Computed values

r2SCAN run on Cu₂ZnSiTeSe₃ (Cm, No. 8), (111) slab finished: surface energy per unit area = 0.43 J m-2
PBEsol run on PdAu3 (P63/mmc), (0001) surface, 9.4 Å film finished: surface energy per unit area = 1.17 J m-2